Simulation summary

r²SCAN run on Mg2Pt8Sb (space group P4/mmm, tetragonal) finished: plasma frequency ωp = 4.49 eV, root mean square (RMS) electron velocity on the Fermi surface = 4.28 ×10⁵ m/s, bulk resistivity × electron mean free path = 11.9 ×10⁻¹⁶ Ω m², lowest free-carrier plasma energy = 3.86 eV, maximum plasma energy ħω_p = 4.78 eV, resistivity–mean free path product along the best axis = 10.5 ×10⁻¹⁶ Ω m²
r²SCAN run on SrP2O6 (space group P21/c), at 300 K finished: 50% thermal conductivity accumulation frequency = 60 cm⁻¹, 90% thermal conductivity accumulation frequency = 521 cm⁻¹
SOGGA11 run on W2CrMn (space group Fm-3m, cubic), in the V2CrMn lattice finished: total magnetic moment per atom = 0.0 μ_B/atom
r²SCAN run on SrLa2MgRu (space group P4/mmm, tetragonal) finished: N(EF) = 0.64 per eV per atom
GGA-PBEsol run on VWTiRu (space group F-43m, cubic) finished: formation energy = -0.1 eV/atom
r2SCAN+rVV10 run on R-3m Sb2Te3(0001) on R-3 ZnPtF6(01-12) finished: work of separation W_sep = 0.322 J/m², d_min (film–substrate) = 2.87 Å, dipole-induced potential shift at the interface = -1.86 eV
r2SCAN+rVV10 run on cubic BaF2(111)/cubic Si(111) junction finished: d_min (film–substrate) = 1.74 Å
r2SCAN with HSE06 band edges run on interface between V3Al and a-ZrO2 (remark: a learned potential made the glass; doubtful) finished: p-SBH = 4.059 eV
r2SCAN+rVV10 run on amorphous indium-phosphorus-tellurium (16 at.% In, 12 at.% P and 72 at.% Te) (remark: a learned potential made the glass) finished: ion-clamped dielectric constant = 15.0, static dielectric constant = 32.5
PBEsol+D3(BJ) run on ordered Cd0.2Hg0.6Mg0.2Te (space group R3m, rhombohedral), at 1.5 GPa (remark: doubtful: the gap is so narrow that the bands may be crossed or inverted) finished: calculated lowest direct bandgap = 0.137 eV
r2SCAN+U run on MnFeF5 (space group Pmma, orthorhombic) finished: density ρ = 3.67 g/cm3
r²SCAN run on HoMoO4F (space group P2_1/c, monoclinic), at 600 kelvin finished: phononic part of the thermal conductivity for heat flow along the crystallographic a axis = 1.5 W m-1 K-1, lattice thermal conductivity along the b axis = 1.4 W m-1 K-1, lattice part of the thermal conductivity along c = 1.7 W m-1 K-1
PBEsol+DMFT run on Mn7Ga2O6 (space group C2/m, monoclinic) finished: maximum PM-phase persistent d-shell moment = 4.661 μ_B, largest instantaneous d-shell magnetic moment = 4.701 μ_B
r²SCAN run on CaZrSe3 (space group P2_1/m, monoclinic) finished: total magnetic moment per atom = 0.0 μ_B/atom
HSE run on Sr3WO6 (space group R-3, rhombohedral) finished: optical permittivity ε_opt = 3.44, optical index n = 1.85, refractive index anisotropy (Δn) = 0.038, sub-gap reflectivity R = 0.090, αel = 17.1 Å³ per formula unit
r2SCAN+rVV10 run on Ag2PTeSe4 (space group P1, triclinic) finished: interband imaginary permittivity ε″ at 3 eV = 8.8, interband imaginary permittivity ε″ at 5 eV = 7.2
r2SCAN shifted to the HSE06 gap run on YCuOTe (space group P4/nmm, tetragonal) finished: no(589 nm) = 3.10, real part of the refractive index for E ∥ c at 589 nm = 3.03
r²SCAN run on ordered Cd0.5Zn0.5S (space group Pna2_1, orthorhombic) finished: maximum e33 over all directions = 0.35 C/m2, longitudinal d_max = 5.2 pC/N, maximum shear piezoelectric response d_shear = 8.6 pC/N, absolute value of the hydrostatic piezoelectric modulus dh = 0.6 pC/N, maximum longitudinal piezoelectric voltage coefficient = 61.5 mV m/N, maximum thickness-mode electromechanical coupling coefficient k_t² = 1.2 %
r2SCAN+rVV10 shifted to the HSE06 gap run on Cu2TiF8 (space group C2/m, monoclinic) finished: direct absorption onset at α = 1 μm⁻¹ = 4.98 eV, calculated absorption edge offset above Eg = 0.06 eV, direct absorption onset at α = 10 μm⁻¹ = 5.80 eV, α_direct at λ = 589 nm = 0.00 per μm, theoretical maximum power conversion efficiency of a 0.5 μm thick solar cell from direct absorption = 0.0 %
HSE run on TaF2Cl2 (space group P2/c), at 4.5 GPa finished: calculated band gap = 0.0 eV
r²SCAN run on K2TiF6 (space group P63mc) finished: hole Fröhlich parameter αh = 17.0, mean LO phonon frequency ωLO = 40 meV
r²SCAN run on Hf2CoRh (space group P4/mmm, tetragonal) finished: bulk resistivity times mean free path along the axis where the product is largest = 36.9 ×10⁻¹⁶ Ω m²
PBEsol+D3(BJ) run on ZnIn2GeAs2P2 (space group Fmm2, orthorhombic), 1/1 SL finished: calculated band gap = 0.2 eV
r²SCAN run on C-type Tm2O3 finished: optical permittivity ε_opt = 3.71, ε0 − ε∞ = 8.49, optical index n = 1.93, refractive index anisotropy (Δn) = 0.000, sub-gap reflectivity R = 0.100, αel = 7.93 Å³ per formula unit; vs measured: refractive index 1.95